First-principles data

With MACE-MPA-0 (machine-learned potential), we obtain for orthorhombic PrMn2SiGe [Cmcm] a polycrystalline shear wave velocity of 2.970 km s⁻¹ and a Debye temperature from elastic wave velocities of 376.1 K.
With r2SCAN meta-GGA, we obtain for monoclinic ordered Sc3As2Te0.5S0.5 [C2/m] a polycrystalline shear wave velocity of 3.534 km s⁻¹ and a Debye temperature from elastic wave velocities of 423.1 K.
With DFT (PBEsol), we obtain for Ga2AlP2Sb [Cm] a polycrystalline shear wave velocity of 3.142 km s⁻¹ and a Debye temperature from elastic wave velocities of 366.8 K.
With r2SCAN meta-GGA, we obtain for Zn2PtAg [Pmmm] a polycrystalline shear wave velocity of 1.831 km s⁻¹ and a Debye temperature from elastic wave velocities of 249.7 K.
Calculations on Lu2Sc2S3O4 [Amm2] with MACE-MPA-0+D3(BJ) (machine-learned potential) yield a polycrystalline shear wave velocity of 2.877 km s⁻¹ and a Debye temperature from elastic wave velocities of 389.8 K.
With PET-MAD-S 1.6 (machine-learned potential), we obtain for monoclinic ordered CuGaTe1.5S0.5 [C2] a polycrystalline shear wave velocity of 2.187 km s⁻¹ and a Debye temperature from elastic wave velocities of 248.7 K.
Calculations on monoclinic Cd4Hg2Se2Te3S [C2] with Stillinger-Weber (force field) yield a polycrystalline shear wave velocity of 1.836 km s⁻¹ and a Debye temperature from elastic wave velocities of 196.0 K.
Calculations on trigonal NiRhF6 [P-3] with PET-OMat-S (machine-learned potential) yield a polycrystalline shear wave velocity of 2.542 km s⁻¹ and a Debye temperature from elastic wave velocities of 359.2 K.
Calculations on trigonal NbMo2Ru9 [P-3m1] with SevenNet-0 (machine-learned potential) yield a polycrystalline shear wave velocity of 1.923 km s⁻¹ and a Debye temperature from elastic wave velocities of 265.8 K.
With DFT (PBEsol), we obtain for rhombohedral ordered K3AuSe1.5S0.5 [R3] a polycrystalline shear wave velocity of 1.500 km s⁻¹ and a Debye temperature from elastic wave velocities of 155.3 K.
With PET-MAD-S 1.6+D3(BJ) (machine-learned potential), we obtain for BaSrAg2SbAs [C2/m] a polycrystalline shear wave velocity of 2.241 km s⁻¹ and a Debye temperature from elastic wave velocities of 245.0 K.
Calculations on orthorhombic Zn3STe2 [Cmc2_1] with DFT (PBEsol) yield a polycrystalline shear wave velocity of 2.222 km s⁻¹ and a Debye temperature from elastic wave velocities of 253.9 K.
With SevenNet-0 (machine-learned potential), we obtain for Sc6AlGaO [P4/nmm] a polycrystalline shear wave velocity of 2.897 km s⁻¹ and a Debye temperature from elastic wave velocities of 367.3 K.
Calculations on YScSi2O7 [C2] with PET-OMAD-S (machine-learned potential) yield a polycrystalline shear wave velocity of 4.018 km s⁻¹ and a Debye temperature from elastic wave velocities of 583.0 K.
With PET-OMat-S (machine-learned potential), we obtain for orthorhombic Ca6CuAu2Bi3 [Immm] a polycrystalline shear wave velocity of 1.783 km s⁻¹ and a Debye temperature from elastic wave velocities of 195.3 K.
Calculations on orthorhombic Cs3AgGe4 [Pmmn] with DFT (PBEsol) yield a polycrystalline shear wave velocity of 1.372 km s⁻¹ and a Debye temperature from elastic wave velocities of 138.7 K.
Calculations on monoclinic CuAgCdSiS2Te2 [C2] with DFT (PBEsol) yield a polycrystalline shear wave velocity of 1.875 km s⁻¹ and a Debye temperature from elastic wave velocities of 217.3 K.